With r2SCAN, we obtain for MoNb glass (atomic ratio Mo:Nb = 64:36) (remark: a learned potential made the glass) a mass per unit volume of 9.275 g/cm^3, an average CN of 12.88, a mean bond length ⟨d⟩ of 2.940 angstrom and a formation energy of 0.260 eV atom⁻¹.